Calculated properties

Formula  Space group  Method  Result
Ti2Nb2MoNi  P4mm  HSEsol  conventional cell volume (Z = 1) 91.97 Å³; volume per atom 15.33 Å³
Sc5AsO4  Immm  r2SCAN  conventional cell volume (Z = 2) 259.7 Å³; volume per atom 12.99 Å³
BaTiSe$_{3}$  Cmc2$_{1}$  r2SCAN  conventional cell volume (20 atoms) 528.0 Å³; volume per atom 26.40 Å³
GeSbAsO$_{6}$  P3  r2SCAN+rVV10  conventional cell volume (Z = 1) 107.2 Å³; volume per atom 11.91 Å³
CsYS$_{2}$  R$\bar{3}$m  SevenNet-0+D3(BJ) (machine-learned potential)  conventional cell volume (hexagonal axes, Z = 3) 342.5 Å³
InGaSb$_{2}$  P3m1  PBEsol+D3(BJ)  conventional cell volume 124.0 Å³; number of formula units Z 1; volume per atom 31.00 Å³
AuInSe2  P3m1  PET-OMAD-S (machine-learned potential)  conventional cell volume (Z = 1) 109.5 Å³
EuNi$_{6}$S$_{8}$  R$\bar{3}$  r2SCAN  conventional cell volume (hexagonal axes) 744.3 Å³; number of atoms in the cell 45; volume per atom 16.54 Å³
LiFe$_{2}$Co$_{4}$Al  P4/mmm  r2SCAN  conventional cell volume 88.96 Å³; number of atoms in the cell 8
Ca$_{2}$NbN$_{3}$  C2/c  PET-OMat-S (machine-learned potential)  conventional cell volume (Z = 4) 376.3 Å³
Rh2O3(II)-type In$_{2}$O$_{3}$  -  SevenNet-0 (machine-learned potential)  conventional cell volume 257.2 Å³; number of formula units Z 4
AgCuSnTe3  P21/m  OFR2  conventional cell volume (12 atoms) 307.4 Å³